First-principles data

According to r2SCAN+rVV10, C14H17N5O (space group P-1) has an energy above hull of 278 meV/atom, a cohesive energy of 4.72 eV/atom and a density of 1.40 g/cm³.